Simulation summary

SevenNet-l3i5 (machine-learned potential) run on Pt2Fe5Pd3 (P2/m, No. 10) finished: polycrystalline shear modulus in the Voigt-Reuss-Hill approximation = 40.77 GPa, VRH-averaged elastic modulus E = 112.8 GPa, ν_VRH = 0.384, longitudinal wave speed cL in a polycrystal = 4.291 km/s, polycrystalline shear wave velocity = 1.861 km/s, Debye temperature from elastic constants = 260.0 K
PET-MAD-S 1.6 (machine-learned potential) run on Na8Ba2Bi3Sb (Pm, No. 6) finished: polycrystalline shear modulus in the Voigt-Reuss-Hill approximation = 14.02 GPa, VRH-averaged elastic modulus E = 34.19 GPa, ν_VRH = 0.220, longitudinal wave speed cL in a polycrystal = 2.974 km/s, polycrystalline shear wave velocity = 1.783 km/s, Debye temperature from elastic constants = 184.1 K